Computed values

Calculations on a missing Te atom in vacancy-ordered double perovskite Cs2TeI6 with HSE06 (remark: further charges may be stable) yield an E(0/+2) - E_VBM of 0.49 eV, an E_CBM - E(0/+2) of 1.28 eV, an E(−1/0) - E_VBM of 1.57 eV, an E_CBM - E(−1/0) of 0.20 eV, an E(−2/−1) - E_VBM of 1.73 eV and an E_CBM - E(−2/−1) of 0.05 eV.
Calculations on O vacancy in Sc2O2S (P63/mmc) with r2SCAN with HSE06 band edges (remark: further charges may be stable) yield an E(+1/+2) - E_VBM of 1.52 eV, an E_CBM - E(+1/+2) of 1.66 eV, an E(0/+1) - E_VBM of 2.08 eV and an E_CBM - E(0/+1) of 1.11 eV.